DFT results

Crystal	Symmetry	Theory	Unit cell volume (hexagonal axes) [Å³]	Number of formula units Z
GeNb$_{3}$C$_{3}$Sn	R3m	hybrid DFT (HSE06)	389.1	3